PbIn16Se7S16 [No. 35], (2 0 1) surface plane; r2SCAN meta-GGA (remark: may be polar); surface energy: 0.4 J/m2
WNi4Pt5 [No. 123]; r2SCAN meta-GGA; states at the Fermi level: 0.94 per eV per atom
MgZnS2 [Pna21], -0.5% biaxial strain in the (001) plane; r²SCAN+D4; volume: 21 Å³/atom
TiW7 [P4/mmm], (100) surface; r²SCAN+rVV10; surface energy: 3.7 J/m2
C6H6ClO2PSn [No. 2]; r²SCAN+rVV10 shifted to the HSE06 gap; refractive index at long wavelengths: 1.86; electronic permittivity: 3.45; refractive index at 589 nm: 1.91; birefringence at long wavelengths: 0.193; birefringence at 589 nm: 0.215; Abbe number: 24
Na2Hf(OH)6 [R-3]; r²SCAN with spin–orbit coupling; valence spin splitting: 0.00 meV; valence spin splitting coefficient α: 0.00 eV Å; conduction spin splitting: 0.00 meV; conduction spin splitting coefficient α: 0.00 eV Å
Hf2Se4IBr3 [No. 1]; GW (G0W0 from HSE06); computed band gap: 2.7 eV
BaSrTe2 [No. 123], temp. 300 K; r²SCAN+rVV10; frequency below which heat is carried in 100 nm grains (50%): 57 cm-1; frequency below which heat is carried in 100 nm grains (90%): 85 cm-1